PtNi2Co3 in P4/mmm by DFT (r2SCAN) -> volume of the conventional unit cell 70.24 Å³, number of formula units Z 1